Calculated properties

Calculations on Ga3 Mg4 Pd1 (P4/mmm, no. 123) with r²SCAN yield a minimum magnesium–gallium bond distance d_min of 2.80 Å and a minimum magnesium–palladium bond distance d_min of 2.80 Å. Calculations on Ag1 Cl6 K1 Re1 (P-31c, no. 163) with r2SCAN+rVV10 yield a minimum rhenium–chlorine bond distance d_min of 2.36 Å, a minimum silver–chlorine bond distance d_min of 2.74 Å and a minimum potassium–chlorine bond distance d_min of 3.06 Å. With r2SCAN+rVV10, we obtain for CsNaSbCl6 (P312) a minimum antimony–chlorine bond distance d_min of 2.53 Å, a minimum sodium–chlorine bond distance d_min of 2.76 Å and a minimum cesium–chlorine bond distance d_min of 3.43 Å. Calculations on Eu1 Ni2 P2 (I4/mmm, no. 139) with r²SCAN yield a minimum nickel–phosphorus bond distance d_min of 2.28 Å and a minimum europium–phosphorus bond distance d_min of 3.03 Å. Calculations on Cs4SiTe4 (P-43n) with r2SCAN+rVV10 yield a minimum silicon–tellurium bond distance d_min of 2.52 Å and a minimum cesium–tellurium bond distance d_min of 3.82 Å. Calculations on chromium germanium carbide (R-3m, no. 166) with r²SCAN yield a minimum chromium–carbon bond distance d_min of 2.02 Å and a minimum chromium–germanium bond distance d_min of 2.68 Å. With r2SCAN+rVV10, we obtain for Ba1 Cu1 Gd1 Se1 Te2 (Cmcm, no. 63) a minimum copper–selenium bond distance d_min of 2.55 Å, a minimum copper–tellurium bond distance d_min of 2.62 Å, a minimum gadolinium–selenium bond distance d_min of 2.87 Å and a minimum barium–selenium bond distance d_min of 3.29 Å. Calculations on VMoF6 (R-3) with r2SCAN+U yield a minimum vanadium–fluorine bond distance d_min of 1.94 Å and a minimum molybdenum–fluorine bond distance d_min of 2.06 Å. Calculations on Cr4ZnC2As (P-6m2) with r²SCAN yield a minimum chromium–carbon bond distance d_min of 2.02 Å, a minimum chromium–arsenic bond distance d_min of 2.55 Å and a minimum chromium–zinc bond distance d_min of 2.75 Å. Calculations on Cu1 La2 Zn5 (Cmcm, no. 63) with r²SCAN yield a minimum copper–zinc bond distance d_min of 2.50 Å, a shortest Zn–Zn distance of 2.52 Å and a minimum lanthanum–zinc bond distance d_min of 3.13 Å. With r²SCAN, we obtain for Cu1 K1 O8 Re2 (P-3, no. 147) a minimum rhenium–oxygen bond distance d_min of 1.73 Å, a minimum copper–oxygen bond distance d_min of 2.10 Å and a minimum potassium–oxygen bond distance d_min of 2.90 Å. Calculations on Br4 Cl3 Cs3 Sn2 (Immm, no. 71) with r2SCAN+rVV10 yield a minimum tin–chlorine bond distance d_min of 2.76 Å, a minimum tin–bromine bond distance d_min of 2.88 Å and a minimum cesium–bromine bond distance d_min of 3.55 Å.